Computed values

- tetragonal Hf₃RuZn₂ (space group P4/mmm): PBEsol unit cell volume (6 atoms) 102.2 Å³
- cubic V₆SnAs (space group Pm3̄): r2SCAN volume of the unit cell (8 atoms) 112.2 Å³
- orthorhombic PdGe₄ (space group Ccce): PBEsol unit cell volume (20 atoms) 350.8 Å³
- trigonal HgB₂C₈N₈ (space group P3̄m1): PET-MAD-S 1.6+D3(BJ) (machine-learned potential) unit cell volume (19 atoms) 318.7 Å³
- monoclinic Li₇Pr₂C (space group C2/m): r2SCAN+rVV10 unit cell volume (100 atoms) 2257 Å³, volume per atom 22.57 Å³
- K2LaYO4 (space group P2/m): r2SCAN volume of the unit cell 138.4 Å³, number of atoms in the cell 8, volume per atom 17.30 Å³
- trigonal InGa₃NAs₃ (space group P3m1): PBEsol unit cell volume (8 atoms) 168.2 Å³, volume per atom 21.03 Å³
- vacancy-ordered double perovskite Cs₂HfBr₆: HSE06 unit cell volume 1383 Å³, number of formula units Z 4
- rhombohedral LaCoBe₂ (space group R3m): r2SCAN+rVV10 unit cell volume (hexagonal axes) 189.4 Å³, number of atoms in the cell 12, volume per atom 15.78 Å³
- trigonal Si₆O (space group P3̄1c): PBEsol unit cell volume (Z = 2) 182.3 Å³, volume per atom 13.02 Å³
- Rh2CrSn (space group Fm-3m): r2SCAN cell volume V 244.3 Å³, number of atoms in the cell 16, volume per atom 15.27 Å³
- tetragonal WTeMo₂O₁₂ (space group I4mm): SevenNet-l3i5 (machine-learned potential) unit cell volume 458.5 Å³, number of atoms in the cell 32, volume per atom 14.33 Å³
- B19 VPt: PBEsol volume of the unit cell 55.14 Å³, number of formula units Z 2
- orthorhombic YRhNi (space group Imma): PET-OMat-S (machine-learned potential) unit-cell volume (12 atoms) 199.0 Å³, volume per atom 16.59 Å³
- tetragonal Ag₂CuSbS₄ (space group I4̄2m): r2SCAN+rVV10 conventional cell volume 352.2 Å³, number of atoms in the cell 16, volume per atom 22.01 Å³
- In2Al2PSbAs2 (space group Pm): WC cell volume (8 atoms) 212.5 Å³
- tetragonal MnNi₅Zn₂ (space group I4/mmm): r2SCAN unit cell volume 182.6 Å³, number of atoms in the cell 16
- Ba3Pt2Au (space group Cmmm): r2SCAN unit-cell volume (12 atoms) 348.1 Å³
- ScSb (space group P4/mmm): optB86b-vdW cell volume (Z = 1) 46.32 Å³
- WMoSi4 (space group P2): SevenNet-0 (machine-learned potential) volume of the conventional unit cell (18 atoms) 244.8 Å³
- Hf3Ge3N8 (space group R3): PBEsol cell volume V (hexagonal axes, 42 atoms) 560.1 Å³
- InGa7Sb8 (space group P3m1): LDA unit cell volume 456.3 Å³, number of formula units Z 1
- Hg3Zn4Se7 (space group R3): HSE06 volume of the conventional unit cell (hexagonal axes, 42 atoms) 1077 Å³
- tetragonal Cu₂Cd₃Se₄ (space group P4̄2m): r2SCAN+rVV10 unit-cell volume 235.6 Å³, number of formula units Z 1, volume per atom 26.18 Å³
- tetragonal Li₂CdSiSe₄ (space group I4̄): PBEsol+D3(BJ) cell volume V (16 atoms) 366.9 Å³
- trigonal Cd₂ZnTe₃ (space group P3m1): PBE volume of the unit cell (6 atoms) 204.3 Å³, volume per atom 34.05 Å³
- hexagonal LaPtAs (space group P6₃/mmc): r2SCAN unit cell volume 270.4 Å³, number of atoms in the cell 12
- orthorhombic Nb (space group Fddd): SevenNet-0 (machine-learned potential) unit cell volume (8 atoms) 147.6 Å³
- orthorhombic ZrBr₂Cl (space group Amm2): rev-vdW-DF2 unit-cell volume 468.0 Å³, number of formula units Z 4
- MoB (space group I41/amd): SevenNet-l3i5 (machine-learned potential) unit-cell volume 167.6 Å³, number of formula units Z 8
- monoclinic Ba₂AgCu (space group P2₁/m): PET-OMAD-S (machine-learned potential) volume of the unit cell 255.2 Å³, number of formula units Z 2
- PbO (space group Pm-3m): PBEsol unit-cell volume (2 atoms) 31.39 Å³